First-principles data

Calculations on Y6PtBi2 (space group P-62m) with r2SCAN+rVV10 yield a density of states at the Fermi energy of 0.55 per eV per atom.
With r2SCAN+rVV10, we obtain for Rb2Ce2USe6 (space group C2/m) a DOS effective mass m_d* of the conduction band of 12 m_0, a conduction band effective density of states N_c at 300 K of 1.1e+21 cm^-3, an E(next same-spin CB) − E(lowest CB) of 0.06 eV, a spin splitting between the conduction band edges of 0.83 eV, a DOS effective mass m*_DOS (holes) of 14 m_0 and a hole effective density of states (Nv) at 300 K of 1.3e+21 cm^-3.
Calculations on Ba3Ti2O7 (space group Fmm2) with r2SCAN shifted to the HSE06 gap yield an optical absorption edge at 1 μm⁻¹ (direct transitions only) of 4.14 eV, a computed E_onset − E_g of 0.27 eV, an optical absorption edge at 10 μm⁻¹ (direct transitions only) of 4.49 eV, an α_direct at λ = 589 nm of 0.00 per μm and a limiting efficiency of a 0.5-micrometre-thick solar cell based on the direct absorption spectrum of 0.0 %.
Calculations on Ba6IrO2 (space group C2/m) with r2SCAN+rVV10 (remark: metallic, and in good metals electrons carry most of the heat) yield a bulk-to-shear modulus ratio of 1.74, a longitudinal wave velocity of 2.10 km s⁻¹, a shear sound velocity of 1.20 km s⁻¹, an average acoustic velocity of 1.33 km s⁻¹, a T_D of 113 K and a minimum phonon thermal conductivity of 0.20 W m⁻¹ K⁻¹.
With PBEsol+DMFT, we obtain for the (11-20) facet of trigonal Fe2Si (space group P-3m1) (3.9 Å thick film) a maximum PM-phase persistent d-shell moment of 1.584 Bohr magnetons, a maximum short-time (τ = 0) d-shell moment of 2.215 Bohr magnetons and a m*/m_band of 3.603.
Calculations on monoclinic NaHoNiWO6 (space group P21) with r2SCAN+U (remark: without LO-TO splitting) yield a highest Γ-point phonon frequency of 860 1/cm.
With r2SCAN, we obtain for monoclinic Ni4IrCu (space group C2/m) a magnetisation μ_0M of 0.57 T and a DOS spin polarization at E_F of -61 %.
Calculations on C12H14N4O2 (space group P21/c) (at 4.5 GPa) with r2SCANh yield a computed lowest direct band-gap energy E_dir of 4.053 eV.